Calculated properties

compound, space group, system, method, remark, result
Mg2LaAu4Zn, R-3m, -, HSE06, -, D(E) averaged from about 0.2 eV below to about 0.2 eV above E_F 0.416 states/eV per atom
Ba1 Br8 Li1 Pu2, P2/m, -, HSE06, -, calculated E_g 0.17 eV
Ba1 Cs3 H9 Mg2, P-3m1, -, r2SCAN, -, formation enthalpy -0.34 eV/atom
Hg2GeO4, Fddd, holes, HSE06 + SOC, -, thermoelectric power at 600 K and a carrier density of 1e+18 cm⁻³ 824 uV/K; thermoelectric power at 600 K and a carrier density of 1e+19 cm⁻³ 625 uV/K; thermoelectric power at 600 K and a carrier density of 1e+20 cm⁻³ 427 uV/K; thermoelectric power at 600 K and a carrier density of 1e+21 cm⁻³ 233 uV/K
Ga1 O1 P1 S3, P1, -, r2SCAN, -, V/N 21.1 Å3/atom
Li6 Mn2 O7, P-1, -, r2SCAN, -, highest magnetic moment on any atom 2.42 μB; magnetic polarization J 0.00 T; energy of the lowest non-ferromagnetic order relative to the ferromagnetic state -21 meV per magnetic atom
SrAu2P4, Fddd, -, r2SCAN, -, elastic constant C44 4.8 GPa; elastic constant C55 10.6 GPa; elastic constant C66 50.0 GPa
C4 Si2 Ta3 Ti3, P3m1, -, PET-OMAD-S (machine-learned potential), -, lowest Γ-point phonon frequency excluding acoustic modes (imaginary reported as negative) 63.39 cm⁻¹
Cs2 Cu2 I6 Sr1, C2/m, -, r2SCAN+rVV10, -, V_zz(Cs) -1.77 ×10²¹ V/m²; EFG asymmetry (Cs) 0.95; absolute value of the nuclear quadrupole coupling constant of cesium 0.147 MHz; frequency of the uppermost Cs NQR line 0.028 MHz; V_zz(Sr) -1.44 ×10²¹ V/m²; EFG asymmetry (Sr) 0.72
F6 Ga1 Pu1, R-3m, -, r2SCAN, -, energy offset ΔE to the next same-spin valence band 0.00 eV
ZrW2(100)/Cu2HgGeS4(001) stack, -, -, r2SCAN+rVV10, -, shortest nearest-neighbor distance across the interface 2.38 Å; interfacial dipole energy -1.41 eV
In2 Pt9 W1, P4/mmm, -, r2SCAN, -, mean W Bader volume 12.5 Å3; mean Pt Bader volume 16.9 Å3; mean In Bader volume 13.0 Å3
Ba1 Cr2 O8 Sr2, C2, -, r2SCAN+U and HSE06, has imaginary modes, "electronic contribution to the dielectric constant 3.72; refractive index n 1.93; birefringence δ 0.014; sub-bandgap reflectance 0.101; electronic polarizability volume 21.1 Å³ per formula unit; ω_LO,max 934 cm⁻¹"
Ga3 Ge2 In3 Zn1, P-62m, -, r2SCAN, -, lightness (L*) 93; a* -1; CIE b* 0.00; chroma (C*_ab) 1
Hf1 Nb1 Sb1, I4/mmm, -, r2SCAN, "metallic, and in good metals electrons carry most of the heat", "Pugh's ratio B/G 3.60; longitudinal sound velocity v_L 4.21 km s⁻¹; transverse speed of sound 1.90 km s⁻¹; average acoustic velocity 2.14 km s⁻¹; characteristic Debye temperature Θ 231 K; κ_ph,min 0.59 W/mK"
Au1 Nb3, P4/mmm, -, r2SCAN, -, mean Bader charge on niobium atoms 0.45 e; mean Bader charge on gold atoms -1.34 e
Mo6GaAl, Pm-3, -, r2SCAN, -, V_zz(Mo) 9.64 ×10²¹ V/m²; EFG asymmetry (Mo) 0.23; absolute value of the nuclear quadrupole coupling constant of molybdenum 5.13 MHz; frequency of the uppermost Mo NQR line 1.52 MHz; V_zz(Ga) 0.00 ×10²¹ V/m²; V_zz(Al) 0.00 ×10²¹ V/m²
In3 Pd12 Pt1, P4/mmm, -, r2SCAN, -, unscreened free-carrier plasma energy ħω_p 3.67 eV; minimum unscreened plasma energy over polarizations 2.99 eV; Q_LSP (−ε′/ε″) at 633 nm 0.45; α_s (opaque sample) 32 %; visible light transmission (VLT) through a 10 nm film 23 %; width of the hyperbolic frequency range 0.00 eV
K1 Nd1 S2, R-3m, temp. 600 K, r2SCAN+rVV10, -, lattice thermal conductivity along the a axis 2.5 W/mK; lattice thermal conductivity along the b axis 2.5 W/mK; c-axis lattice thermal conductivity 1.2 W/mK
KPaTeO6, P-31c, -, r2SCAN, -, calculated smallest valence-to-conduction band separation at the same k-point 3.40 eV; calculated band gap with SOC 3.17 eV
Co1 Ga2 Zr2, C2/m, -, r2SCAN, -, elastic constant C46 8.3 GPa
As2 Sr1 Zn1, Pnma, -, r2SCAN, -, Drude plasma frequency 1.02 eV; rms electron group velocity at E_F 4.01 ×10⁵ m/s; interconnect figure of merit ρλ 288 ×10⁻¹⁶ Ω m²; min. plasma freq. 0.28 eV; maximum plasma frequency 1.55 eV; ρλ along the most favorable axis 155 ×10⁻¹⁶ Ω m²
Ag1 Cd2 Ga1 S4, Pmn21, -, MS2, -, formation enthalpy -0.57 eV/atom
3R-CaSi2, -, "(0001)-oriented surface, Si termination above Si", r2SCAN, -, work function Φ 4.86 eV